Calculated properties

MgZn$_2$Se$_3$ (No. 9) was studied in ensemble Monte Carlo (on r2SCAN's valleys corrected by HSE06), where its average electron velocity over the first 50 nm at 100 kV/cm equals 2.79 10⁷ cm/s and its electron drift velocity v$_d$ at E = 100 kV/cm equals 1.11 10⁷ cm/s.